Calculated properties

| formula | symmetry | functional | computed self-trapped electron level above the VBM (any SOC correction included in the gap) [eV] |
|---|---|---|---|
| NaSi2N3 | Cmc21 | derived from HSE06, and from the study of self-trapping (r2SCAN, with the carrier's self-interaction removed), with any spin-orbit correction | 3.36 |